SevenNet-l3i5 (machine-learned potential) run on Si₅C₃Ge₂ (space group Imm2) finished: unit cell volume = 278.0 Å³, number of atoms in the cell = 20
PBEsol run on MgCd3HgO5 (space group P1) finished: unit cell volume = 154.0 Å³, number of atoms in the cell = 10
PBE run on Dy₂FeGa₂ (space group C2/m) finished: unit cell volume (20 atoms) = 417.8 Å³, volume per atom = 20.89 Å³
r²SCAN run on ZrTaIr₂Si₂ (space group Pmn2₁) finished: unit cell volume (Z = 2) = 183.7 Å³
B3LYP+SOC run on Sn₇S₅Se₂ (space group R3̄m) finished: unit cell volume (hexagonal axes, Z = 3) = 1142 Å³
optB86b-vdW run on Ir₇Al (space group Fm3̄m) finished: unit cell volume (Z = 4) = 456.8 Å³
r²SCAN run on LaCoHf₂N₄ (space group Pmma) finished: unit cell volume = 196.3 Å³, number of formula units Z = 2
r2SCAN+rVV10 run on Ba2Se3 (space group C2/m) finished: unit cell volume (Z = 2) = 336.1 Å³
rev-vdW-DF2 run on Pb₂Si₃C₃Sn₂ (space group R3m) finished: unit cell volume (hexagonal axes) = 563.5 Å³, number of atoms in the cell = 30
EAM (force field) run on Ti₂Ag (space group I4/mmm) finished: unit cell volume (6 atoms) = 107.4 Å³
r²SCAN run on CrAl₈ (space group I4/mmm) finished: unit cell volume (18 atoms) = 280.5 Å³
r²SCAN run on NP-LaPtSn finished: unit cell volume = 290.0 Å³, number of formula units Z = 4
r²SCAN run on beta-Mg₂Si finished: unit cell volume = 253.3 Å³, number of atoms in the cell = 12, volume per atom = 21.11 Å³
LAK run on Sn₂O (space group P3̄m1) (remark: doubtful: it relaxed to a cell whose proportions differ from the given one's by over 8%) finished: unit cell volume = 66.66 Å³, number of atoms in the cell = 3, volume per atom = 22.22 Å³
PBE run on CrMoI₆ (space group Fdd2) finished: unit cell volume = 2435 Å³, number of formula units Z = 8
r2SCAN+rVV10 run on BiSb₃Te₆ (space group R3̄m) finished: unit cell volume (hexagonal axes) = 2006 Å³, number of formula units Z = 6
PET-OMat-S (machine-learned potential) run on InAl2NAs2 (space group I-4m2) finished: unit cell volume = 236.1 Å³, number of atoms in the cell = 12, volume per atom = 19.67 Å³
r²SCAN run on TaNi (space group Cmcm) finished: unit cell volume (Z = 4) = 114.2 Å³
SevenNet-0 (machine-learned potential) run on Si4C3Ge (space group Cm) finished: unit cell volume = 209.6 Å³, number of atoms in the cell = 16
PBE+U run on NaGdTiO₄ (space group Pbcm) finished: unit cell volume (Z = 4) = 364.8 Å³
r2SCAN+rVV10 run on Y₅Sb₂Te₂ (space group Cmce) finished: unit cell volume (36 atoms) = 995.8 Å³
r²SCAN run on YGaGeO₅ (space group Pbam) finished: unit cell volume (Z = 4) = 350.4 Å³
r2SCAN+rVV10 run on RbCdSb (space group P4/nmm) finished: unit cell volume = 201.4 Å³, number of formula units Z = 2
SevenNet-0 (machine-learned potential) run on beta-FeB (space group Pnma) finished: unit cell volume = 67.71 Å³, number of formula units Z = 4